compound	space group	case	measured	theory	result
TiW2	P-3m1	-	-	GGA-PBEsol	lattice parameter along the a axis 4.437 Å; unit cell dimension c 2.743 Å; calculated density 14.75 g/cc; average distance from each atom to its closest neighbor 2.708 Å
villiaumite (NaF)	-	-	a = 4.634 Å (villiaumite, rock salt, 298 K, X-ray diffraction), density 2.802 g/cm³ (NaCl structure)	GGA-PBEsol	lattice parameter along the a axis 4.628 Å; calculated density 2.813 g/cc; average distance from each atom to its closest neighbor 2.314 Å; F–neighbour distance averaged over the 6 closest atoms 2.314 Å
monoclinic PtPdNi₂	C2/m	+1% strain applied along the [100] axis	-	GGA-PBEsol	lattice parameter along the a axis 8.574 Å; lattice parameter b 2.662 Å; unit cell dimension c 4.603 Å; calculated density 13.48 g/cc; average distance from each atom to its closest neighbor 2.595 Å; minimum distance from Pd to its nearest neighbors 2.614 Å
monoclinic Nb₃AsP₂	Cm	-	-	GGA-PBEsol	lattice parameter along the a axis 15.21 Å; lattice parameter b 3.357 Å; unit cell dimension c 10.10 Å; conventional-cell β 131.5 deg
GeSi3	P3m1	-	-	GGA-PBEsol	lattice parameter along the a axis 3.871 Å; unit cell dimension c 6.393 Å; calculated density 3.139 g/cc; average distance from each atom to its closest neighbor 2.371 Å; minimum distance from Si to its nearest neighbors 2.365 Å; distance from Si to its farthest first-shell neighbor 2.418 Å
hexagonal La2O2S	P-3m1	-	a = 4.052, c = 6.946 Å (hexagonal, powder, XRD Rietveld refinement), density 5.81 g/cm³ (hexagonal)	GGA-PBEsol	lattice parameter along the a axis 4.020 Å; unit cell dimension c 6.876 Å; calculated density 5.898 g/cc; average distance from each atom to its closest neighbor 2.523 Å; minimum distance from La to its nearest neighbors 2.401 Å; distance from La to its farthest first-shell neighbor 2.406 Å
rutile VO2	P42/mnm	under +1.6% of biaxial strain in the (001) plane	unstrained VO2 (tetragonal, P42/mnm): a = 4.549 Å	GGA-PBEsol	lattice parameter along the a axis 4.612 Å; unit cell dimension c 2.776 Å
orthorhombic Na₂Si₂O₅	Ccc2	+0.5% biaxial strain parallel to (001)	unstrained Na2Si2O5 (phase not stated): density 2.496 g/cm³	r²SCAN	lattice parameter along the a axis 6.431 Å; lattice parameter b 15.64 Å; unit cell dimension c 4.926 Å; calculated density 2.441 g/cc; average distance from each atom to its closest neighbor 1.764 Å; minimum distance from O to its nearest neighbors 1.589 Å